First-principles data

orthorhombic Al₃BP₃Sb (space group Pmm2) by r²SCAN => cell volume V (Z = 2) 321.3 Å³